Calculated properties

Within HSE06+D3, tungsten(IV) oxydichloride (#12) is found to have a unit cell volume of 294.1 Å³, a number of atoms in the cell of 16 and a volume per atom of 18.38 Å³.

cubic MoO3Pb was studied in PET-OMat-S (machine-learned potential), where its unit cell volume (5 atoms) equals 68.35 Å³ and its volume per atom equals 13.67 Å³.

Within PET-OMAD-S (machine-learned potential), tin ditelluride (#227) is found to have a unit cell volume (Z = 16) of 1439 Å³.

CaCu2LiN2 (#115) was studied in r²SCAN, where its unit cell volume equals 79.38 Å³ and its number of atoms in the cell equals 6.

Within r²SCAN, Li4Pu3S8 (#166) is found to have a unit cell volume (hexagonal axes, Z = 3) of 1036 Å³.

Within PBEsol+U, AlSbSeZn (#160) is found to have a unit cell volume (hexagonal axes) of 309.7 Å³ and a number of atoms in the cell of 12.

Within r2SCAN+rVV10, NaSrHgBi (P42/mmc) is found to have a unit cell volume of 241.8 Å³, a number of atoms in the cell of 8 and a volume per atom of 30.23 Å³.

Ni2P2O7 (C2/m) was studied in r²SCAN (remark: not the ground state), where its unit cell volume (Z = 2) equals 230.0 Å³.

C2HfNb3P2 (#156) was studied in r²SCAN, where its unit cell volume (Z = 1) equals 111.7 Å³.

Ca2S4Sn (#11) was studied in r2SCAN+rVV10, where its unit cell volume (Z = 2) equals 322.6 Å³.

Within r²SCAN, In4Pu (#74) is found to have a unit cell volume (Z = 4) of 507.0 Å³ and a volume per atom of 25.35 Å³.

Within PBE, Sr2TiNbO6 (P4/mmm) is found to have a unit cell volume (10 atoms) of 128.4 Å³.

Within SevenNet-0 (machine-learned potential), Co3Ni (#139) is found to have a unit cell volume (16 atoms) of 174.4 Å³.

Ga2P2Sr (#166) was studied in r²SCAN, where its unit cell volume (hexagonal axes, Z = 3) equals 335.8 Å³ and its volume per atom equals 22.39 Å³.

Within HSE06, AgHfTa (#129) is found to have a unit cell volume (Z = 2) of 114.2 Å³ and a volume per atom of 19.04 Å³.

Within revTPSS, GaTh (#141) is found to have a unit cell volume (Z = 8) of 398.7 Å³.

bismuth tungsten oxide (#41) was studied in r2SCAN+D4, where its unit cell volume (Z = 4) equals 494.6 Å³.

HfN3Zr2 (#164) was studied in r²SCAN, where its unit cell volume (6 atoms) equals 71.46 Å³ and its volume per atom equals 11.91 Å³.

Within SevenNet-l3i5 (machine-learned potential), CdS2TeZn2 (#156) is found to have a unit cell volume of 152.4 Å³ and a number of formula units Z of 1.

Within PET-OMat-S (machine-learned potential), Ca2PdSe (#166) is found to have a unit cell volume (hexagonal axes, 12 atoms) of 315.4 Å³.

Within PET-OMat-S (machine-learned potential), AlCuRh (#47) is found to have a unit cell volume (3 atoms) of 48.66 Å³.

Within r²SCAN, Cd3Nb (#221) is found to have a unit cell volume (4 atoms) of 78.37 Å³.

Pb7Bi4Te13 (P-1) was studied in r2SCAN+rVV10, where its unit cell volume equals 853.7 Å³ and its number of formula units Z equals 1.

KLaSe2 (#166) was studied in MS2, where its unit cell volume (hexagonal axes, Z = 3) equals 385.3 Å³ and its volume per atom equals 32.11 Å³.

Within r²SCAN, RuNi8 (I4/mmm) is found to have a unit cell volume (18 atoms) of 197.8 Å³ and a volume per atom of 10.99 Å³.

AuCu3-type Tl3U was studied in PBEsol+U, where its unit cell volume equals 100.8 Å³ and its number of atoms in the cell equals 4.

AgNa3O6Sn2 (#12) was studied in r2SCANh, where its unit cell volume (24 atoms) equals 296.6 Å³ and its volume per atom equals 12.36 Å³.

CoCr2Tl (#225) was studied in optB86b-vdW, where its unit cell volume (Z = 4) equals 240.5 Å³.

Within r²SCAN, FeSc2Zr (#63) is found to have a unit cell volume (Z = 4) of 328.3 Å³ and a volume per atom of 20.52 Å³.

Within PBE, HfRe2 (#194) is found to have a unit cell volume of 208.2 Å³, a number of formula units Z of 4 and a volume per atom of 17.35 Å³.

GaIn3N4 (#215) was studied in GFN1-xTB (tight binding), where its unit cell volume equals 128.5 Å³ and its number of formula units Z equals 1.

KLi2PS4 (I-42m) was studied in PET-OMat-S (machine-learned potential), where its unit cell volume equals 350.0 Å³ and its number of formula units Z equals 2.